TiAu<sub>6</sub>Al (C2/m, monoclinic) | r2SCAN | Bader partial charge averaged over Ti sites 1.59 e | Bader partial charge averaged over Au sites -0.55 e | Bader partial charge averaged over Al sites 1.73 e
Ba<sub>2</sub>SrUO<sub>6</sub> (P2<sub>1</sub>/c, monoclinic), holes | HSE06 + spin-orbit coupling | Seebeck coefficient S at T = 600 K and doping concentration 1e+18 cm⁻³ 810 μV K⁻¹ | Seebeck coefficient S at T = 600 K and doping concentration 1e+19 cm⁻³ 612 μV K⁻¹ | Seebeck coefficient S at T = 600 K and doping concentration 1e+20 cm⁻³ 414 μV K⁻¹ | Seebeck coefficient S at T = 600 K and doping concentration 1e+21 cm⁻³ 218 μV K⁻¹
Ca2Ir3In9 (Cmcm) | r2SCAN | 5d orbital population per Ir atom (occupied states) 8.2 | normalized first moment of the occupied Ir 5d projected density of states about E<sub>F</sub> -2.42 eV | 5s orbital population per In atom (occupied states) 1.1 | normalized first moment of the occupied In 5s projected density of states about E<sub>F</sub> -5.87 eV | 5p orbital population per In atom (occupied states) 2.2 | normalized first moment of the occupied In 5p projected density of states about E<sub>F</sub> -3.36 eV
Zn3BeO4 (Pmn21), interstitial O, in the growth that favours it most | r2SCAN with HSE06 band edges (remark: further charges may be stable) | formation energy (charge +1, Fermi level at VBM) 2.05 eV | formation energy (charge 0, Fermi level at VBM) 2.99 eV | formation energy (charge -1, Fermi level at VBM) 6.12 eV | formation energy (charge -2, Fermi level at VBM) 9.20 eV
VSn<sub>2</sub>S<sub>4</sub>Se<sub>2</sub> (C2/m, monoclinic) | PBEsol+DMFT | maximum long-time d-shell magnetic moment in the paramagnetic phase 1.091 μB | highest instantaneous on-site magnetic moment of the d electrons 1.936 μB | mass enhancement m*/m 1.919
Li4CrSnO6 (C2) | r2SCAN+U shifted to the HSE06 gap | static refractive index n(0) 1.98 | electronic dielectric constant 3.91 | refractive index at a wavelength of 589 nm 2.06 | optical anisotropy Δn in the long-wavelength limit 0.167 | 589 nm birefringence 0.229 | E<sub>onset</sub> (direct absorption, α = 1/μm) 2.66 eV
ordered W<sub>0.875</sub>Mo<sub>0.125</sub>Se<sub>2</sub> (P-6m2, hexagonal) | r2SCAN+rVV10 and r2SCAN (remark: signs depend on the cell's orientation) | piezoelectric matrix element e<sub>22</sub> (stress-charge form) -0.02 C m⁻²
Rh<sub>2</sub>ZnGe(110) surface (Fm-3m, cubic), 6.3 Å thick layer | r2SCAN | work function φ 4.76 eV